First-principles data

Pd2 Ta2 W1 (I4/mmm)
functional: the learned potential PET-MAD, at its own relaxed structure and not DFT's
equilibrium volume V_0 from a machine-learned potential: 16.25 Å³ per atom
MLIP formation energy: -0.278 eV per atom
energy above competing phases from a machine-learned potential: 26 meV/atom